Computed values

When intermetallic La3Pd8Cu (R3m) is calculated with r2SCAN, the energy above hull is 81 meV/atom, the cohesive energy is 4.74 eV/atom, the states at Fermi level is 0.33 per eV per atom, the unenhanced Sommerfeld coefficient is 9.2 mJ/(mol K²) and the density is 9.61 g/cm³. We ran r2SCAN+rVV10 on the indium titanium tantalum selenide In2TiTa2Se6 (C2/m) and found that its energy above hull is 115 meV/atom, its cohesive energy is 4.74 eV/atom, its states at Fermi level is 0.32 per eV per atom, its unenhanced Sommerfeld coefficient is 8.2 mJ/(mol K²), its density is 6.75 g/cm³ and its formation energy with spin-orbit coupling is -0.815 eV/atom.